{"compound": "Al4Si2SeS", "space_group": "Aem2", "method": "HSE06", "volume of the conventional unit cell [Å³]": 720.6, "number of atoms in the cell": 32, "volume per atom [Å³]": 22.52}
{"compound": "CSi3", "space_group": "P-4m2, #115", "method": "PET-MAD-S 1.6 (machine-learned potential)", "volume of the conventional unit cell [Å³]": 57.94, "number of formula units Z": 1, "volume per atom [Å³]": 14.49}
{"compound": "silicon carbide", "space_group": "P-6m2, #187", "method": "r²SCAN+rVV10", "volume of the conventional unit cell [Å³]": 56.04, "number of formula units Z": 2}
{"compound": "CrHf2N3", "space_group": "I4/mmm, #139", "method": "PET-OMat-S (machine-learned potential)", "volume of the conventional unit cell [Å³]": 131.5, "number of atoms in the cell": 12}
{"compound": "Ge3Ni2Pd2Si", "space_group": "Pm, #6", "method": "GGA-PBE", "volume of the conventional unit cell [Å³]": 118.4, "number of formula units Z": 1, "volume per atom [Å³]": 14.80}
{"compound": "Al6CaPd", "space_group": "P4/mmm, #123", "method": "PET-OMAD-S (machine-learned potential)", "volume of the conventional unit cell [Å³]": 152.8, "number of formula units Z": 1}
{"compound": "IrNiRu2", "space_group": "P3m1, #156", "method": "GGA-PBE", "volume of the conventional unit cell [Å³]": 53.49, "number of atoms in the cell": 4}
{"compound": "AlAsN2", "space_group": "P3m1, #156", "method": "LDA", "volume of the conventional unit cell [Å³]": 53.13, "number of atoms in the cell": 4}
{"compound": "CaGa2La3", "space_group": "Pmc21, #26", "method": "r²SCAN", "volume of the conventional unit cell [Å³]": 353.3, "number of formula units Z": 2}
{"compound": "holmium cobaltite", "space_group": "Pnma, #62", "method": "rev-vdW-DF2", "volume of the conventional unit cell (Z = 4) [Å³]": 203.6}
{"compound": "TiMn", "space_group": "P4/nmm", "method": "GGA-PBEsol", "volume of the conventional unit cell [Å³]": 53.04, "number of atoms in the cell": 4, "volume per atom [Å³]": 13.26}
{"compound": "Zr2N2O", "space_group": "I4/mmm", "method": "LDA", "volume of the conventional unit cell (10 atoms) [Å³]": 172.2}
{"compound": "B19′ NiTi", "method": "EAM (force field)", "remark": "doubtful: it relaxed to a cell whose proportions differ from the given one's by over 8%", "volume of the conventional unit cell [Å³]": 56.93, "number of atoms in the cell": 4}
{"compound": "Be4Te3Se", "space_group": "P-43m", "method": "r²SCAN", "volume of the conventional unit cell [Å³]": 169.9, "number of atoms in the cell": 8}
{"compound": "Ga3Hf3Nb2", "space_group": "P63/mcm, #193", "method": "r²SCAN", "volume of the conventional unit cell [Å³]": 293.8, "number of atoms in the cell": 16}
{"compound": "Mn2O9P2Sr", "space_group": "C2, #5", "method": "r²SCAN+U", "volume of the conventional unit cell [Å³]": 352.0, "number of atoms in the cell": 28, "volume per atom [Å³]": 12.57}
{"compound": "LaRhTe", "space_group": "F-43m", "method": "r²SCAN", "volume of the conventional unit cell [Å³]": 306.1, "number of formula units Z": 4}
{"compound": "NbSi4Ti", "space_group": "Amm2, #38", "method": "PET-MAD-S 1.6 (machine-learned potential)", "volume of the conventional unit cell [Å³]": 172.7, "number of formula units Z": 2}
{"compound": "Ir2B", "space_group": "P63/mmc", "method": "r²SCAN", "volume of the conventional unit cell [Å³]": 71.04, "number of formula units Z": 2}
{"compound": "B2TaW", "space_group": "R-3m, #166", "method": "PET-OMAD-S (machine-learned potential)", "volume of the conventional unit cell (hexagonal axes, Z = 3) [Å³]": 136.5, "volume per atom [Å³]": 11.37}
{"compound": "Ti3Fe2Ni", "space_group": "P4/mmm", "method": "r²SCAN", "volume of the conventional unit cell [Å³]": 79.74, "number of atoms in the cell": 6, "volume per atom [Å³]": 13.29}
{"compound": "FeO4Sr2", "space_group": "Cmce, #64", "method": "r²SCAN+U+rVV10", "volume of the conventional unit cell (Z = 4) [Å³]": 366.5, "volume per atom [Å³]": 13.09}
{"compound": "FeSnW2", "space_group": "Pmmm, #47", "method": "r²SCAN", "volume of the conventional unit cell [Å³]": 1365, "number of formula units Z": 19}
{"compound": "MgO2Zn", "space_group": "R-3m, #166", "method": "PET-MAD-S 1.6 (machine-learned potential)", "volume of the conventional unit cell (hexagonal axes, 12 atoms) [Å³]": 114.4}